DFT results

According to r²SCAN+rVV10 shifted to the HSE06 gap, Cr1 Cs1 Na2 S4 (I-42m, tetragonal) has a long-wavelength index of refraction of 2.16, a high-frequency dielectric constant ε_∞ of 4.68, an index of refraction at 589 nm of 2.43, a zero-frequency electronic birefringence Δn(0) of 0.099, a birefringence at 589 nm of 0.285 and a direct absorption onset at α = 1 μm⁻¹ of 1.78 eV.
At the r2SCAN level, Ba1 Pd3 Te2 (C2/m, monoclinic) shows a barium 5d density of states at the Fermi energy per eV per barium atom of 0.24, a palladium 4d density of states at the Fermi energy per eV per palladium atom of 0.45, a tellurium 5s density of states at the Fermi energy per eV per tellurium atom of 0.021 and a tellurium 5p density of states at the Fermi energy per eV per tellurium atom of 0.50.
At the r2SCAN level, the (011) facet of Al1 Co2 Sc2 (Immm, orthorhombic) shows a vacuum work function of 3.4 eV.
At the r²SCAN+SOC level, electrons in ZnIn2Se4 (I-4) shows a Seebeck coefficient at 900 K and a carrier concentration of 1e+18 cm⁻³ of -401 μV/K, a Seebeck coefficient at 900 K and a carrier concentration of 1e+19 cm⁻³ of -213 μV/K and a Seebeck coefficient at 900 K and a carrier concentration of 1e+20 cm⁻³ of -78 μV/K.
At the PBEsol level, As1 Ga1 Ni2 (Pmn21, orthorhombic) shows an atomic volume of 13 Å³/atom.
At the DD-RSH-CAM+SOC level, Al5 Ga2 Sb7 (R3m, rhombohedral) shows a calculated band gap of 1.1 eV.
At the r2SCAN level, the 119Sn nuclear gamma resonance (NGR) spectrum of ordered Pd3Sn0.75Si0.25 (P4/mmm, tetragonal) shows a mean IS (vs. CaSnO3 or SnO2) of 1.72 mm/s.
According to r²SCAN+U, F6 K2 Ni1 Rh1 (I4/mmm, tetragonal) has a formation energy relative to the convex hull of 99 meV per atom and a ρ of 4.19 g/cc.
According to r2SCAN, Al2 Pd5 Pt1 (Pbam, orthorhombic) has a CIELAB lightness L* of 84, a redness (a*) of -4, a CIE 1976 b* coordinate of 4 and a C* of 5.
At the r²SCAN+rVV10 level, K2 Rb1 Ta1 Te4 (I-42m, tetragonal) shows a Te-site V_zz of 3.41 ×10²¹ V/m² and an asymmetry parameter of the electric field gradient at Te of 0.05.
At the r²SCAN+rVV10 level, C8H7BrO (Cc, monoclinic) shows an elastic constant C11 of 37.0 GPa, an elastic constant C12 of 3.2 GPa, an elastic constant C13 of 9.6 GPa, an elastic constant C22 of 17.2 GPa, an elastic constant C23 of 8.5 GPa and an elastic constant C33 of 17.6 GPa.
At the PBEsol level, Al1 Cd1 Co1 Rh1 (F-43m, cubic) (remark: without LO-TO splitting) shows a highest phonon wavenumber at q = 0 (without LO–TO splitting) of 266 1/cm.
According to r²SCAN+rVV10 with HSE06 band edges, a film of Cmce BaB2Se6(001) on P-3m1 Sm2O2S(0001) (remark: 4f levels left out) has an E_v(BaB2Se6) - E_v(Sm2O2S) of 0.60 eV and an E_c(BaB2Se6) - E_c(Sm2O2S) of -0.74 eV.
According to PBEsol, Cl6 Na1 Rb1 Sr2 (R3, rhombohedral) (remark: doubtful) has a hole effective mass (harmonic mean over directions) of 4.080 m_e.
At the r2SCAN level, Ca1 Ir4 Y1 (F-43m, cubic) (+2% equibiaxial strain in (001)) shows a lowest optical-branch frequency at the BZ center (negative for an imaginary mode) of 54.41 1/cm.
According to r2SCAN, Cu2 S1 Y8 (C2/m, monoclinic) has a Bader partial charge averaged over Y sites of 0.80 e, a Bader partial charge averaged over Cu sites of -2.33 e and a Bader partial charge averaged over S sites of -1.77 e.
According to LDA, the (11-20) surface of Ca2Cu3 (P-3m1) (8.2 Å film) has a vacuum work function of 3.5 eV.
According to r²SCAN+U, Cu1 H6 O6 Sr2 (P21/c, monoclinic) has a formation energy relative to the convex hull of 0.0 meV per atom and a ρ of 3.98 g/cc.
At the r2SCAN level, TiO2(B) (C2/m) (+1.5% uniaxial strain along [001], other dimensions held) shows an elastic strain energy of 2.468 meV per atom and a uniaxial tensile stress (negative in compression) of 4.304 GPa.
At the r²SCAN+rVV10 level, In1 Si1 Te1 (R-3m, rhombohedral) (at a temperature of 300 K) shows a median group velocity of heat-carrying phonons along the direction of lowest thermal conductivity of 0.52 km s⁻¹ and a τ_median of heat carriers along the axis of smallest κ of 69 ps.
At the r²SCAN+rVV10 level, C6H8Cu2Mo3N6O10 (P-1, triclinic) shows an average Bader volume of Cu of 13.4 Å^3, an average Bader volume of Mo of 9.5 Å^3, an average Bader volume of C of 8.4 Å^3, an average Bader volume of O of 15.6 Å^3, an average Bader volume of N of 12.0 Å^3 and an average Bader volume of H of 5.3 Å^3.
At the r²SCAN with HSE06 band edges level, the O_i defect in Bi2 O6 Sr1 (P-31m, trigonal) (μ_i fixed by the host's decomposition phases) shows a ΔE_f(q = +3) with the Fermi energy at the VBM of -2.12 eV, a ΔE_f(q = +2) with the Fermi energy at the VBM of -1.39 eV, a ΔE_f(q = +1) with the Fermi energy at the VBM of -0.42 eV, a ΔE_f(q = 0) with the Fermi energy at the VBM of 1.38 eV and a ΔE_f(q = -1) with the Fermi energy at the VBM of 4.91 eV.
At the r²SCAN with HSE06 band edges level, the O_i defect in Au1 Cu1 Ga2 O4 (P-6m2, hexagonal) (at the chemical potential limit most favorable to the defect) (remark: further charges may be stable) shows a defect formation energy E^f for a mid-gap Fermi level of 1.36 eV.
According to r²SCAN and r²SCAN+rVV10, RbLaSiS4 (Pnma) (remark: has imaginary modes) has a high-frequency dielectric constant ε_∞ of 4.34, an index of refraction (n) of 2.08, a birefringence of 0.239, a reflectance in the transparent region below the gap of 0.123, an electronic polarisability of 23.2 Å³ per formula unit and a largest ω_LO among the polar modes of 588 1/cm.